Simulation summary

## VNiAl [P4mm]
DFT (r2SCAN) results
volume of the conventional unit cell (6 atoms): 76.02 Å³
volume per atom: 12.67 Å³

## ordered In$_{0.25}$Ga$_{0.75}$As$_{0.125}$P$_{0.375}$Sb$_{0.5}$ [Fmm2]
DFT (r2SCAN) results
volume of the conventional unit cell: 1673 Å³
number of atoms in the cell: 64

## NbFeTe$_3$ [P2$_1$/m]
DFT (r2SCAN) results
volume of the conventional unit cell: 283.2 Å³
number of atoms in the cell: 10

## LaSc3Te6 [P21/m]
r²SCAN+rVV10 results
volume of the conventional unit cell: 599.2 Å³
number of atoms in the cell: 20

## zinc-blende GaN [F$\bar{4}$3m]
B3LYP results
volume of the conventional unit cell (Z = 4): 93.48 Å³

## Zn$_4$La$_4$SiGe$_3$ [C2]
DFT (PBEsol) results
volume of the conventional unit cell: 530.5 Å³
number of formula units Z: 2
volume per atom: 22.11 Å³

## PaTh$_3$C$_4$ [Cm]
DFT (r2SCAN) results
volume of the conventional unit cell (Z = 2): 314.2 Å³
volume per atom: 19.64 Å³

## InI [Fm$\bar{3}$m]
r²SCAN+SOC results
volume of the conventional unit cell (8 atoms): 339.0 Å³

## Na2Mn2AsSb [P4mm]
DFT (PBEsol) results
volume of the conventional unit cell: 125.4 Å³
number of formula units Z: 1

## NbScB$_4$ [Pmmm]
DFT (PBE) results
volume of the conventional unit cell: 56.74 Å³
number of formula units Z: 1

## ordered In$_{0.625}$Ga$_{0.375}$S [Pm]
DFT (PBEsol) results
volume of the conventional unit cell (16 atoms): 346.6 Å³
volume per atom: 21.66 Å³

## RhPtAu2 [P4mm]
DFT (r2SCAN) results
volume of the conventional unit cell: 64.36 Å³
number of atoms in the cell: 4
volume per atom: 16.09 Å³

## MgGeN$_2$ [P3m1]
rMS-RPBEl results
volume of the conventional unit cell (4 atoms): 49.07 Å³

## ordered Cd$_{0.5}$Zn$_{0.5}$S$_{0.5}$Se$_{0.5}$ [Pmm2]
DFT (PBEsol) results
volume of the conventional unit cell (4 atoms): 93.43 Å³

## Ca2PbHfO6 [I4/m]
DFT (PBE) results
volume of the conventional unit cell (20 atoms): 278.0 Å³

## Sr2GaSbO6 [R-3]
DFT (r2SCAN) results
volume of the conventional unit cell (hexagonal axes): 366.0 Å³
number of formula units Z: 3

## Ir4CoAl3 [P3m1]
PET-OMat-S (machine-learned potential) results
volume of the conventional unit cell (8 atoms): 111.5 Å³

## AgTeS$_2$Br [P2$_1$/m]
r²SCAN+rVV10 results
volume of the conventional unit cell: 254.3 Å³
number of formula units Z: 2
volume per atom: 25.43 Å³

## HfRuFe4 [F-43m]
TM results
volume of the conventional unit cell (24 atoms): 310.2 Å³

## Hf$_2$NiSrO$_6$ [C2/m]
r²SCAN+U results
volume of the conventional unit cell: 2050 Å³
number of atoms in the cell: 160
volume per atom: 12.81 Å³

## NiCaSi$_2$ [Cmcm]
PET-OMat-S (machine-learned potential) results
volume of the conventional unit cell: 280.7 Å³
number of formula units Z: 4

## ordered W$_{0.75}$Mo$_{0.25}$S$_{1.25}$Te$_{0.75}$ [Pm]
rev-vdW-DF2 results
volume of the conventional unit cell (12 atoms): 253.5 Å³

## CrMoW$_2$N$_4$ [P3m1]
DFT (PBEsol) results
volume of the conventional unit cell: 151.4 Å³
number of atoms in the cell: 16

## RbHgAlSe3 [P21/c]
DFT (r2SCAN) results
volume of the conventional unit cell (24 atoms): 800.9 Å³